{"compound": "orthorhombic ordered ScSe0.2S0.8", "space_group": "Immm, No. 71", "system": "-1% uniaxial strain along [100]", "method": "r2SCAN meta-GGA", "calculated band gap [eV]": 0.0}
{"compound": "tetragonal ZrZnSn2", "space_group": "P4/mmm, No. 123", "method": "DFT (PBEsol)", "lowest optical phonon at the zone centre (negative if imaginary) [cm⁻¹]": 73.24}
{"compound": "orthorhombic SeF4", "space_group": "P212121, No. 19", "method": "r2SCAN+rVV10", "distance to the next valence band [eV]": 0.20}
{"compound": "monoclinic Ba3MgW2O9", "space_group": "C2, No. 5", "method": "r2SCAN+U", "energy above hull [meV/atom]": 43, "density [g/cm³]": 7.76}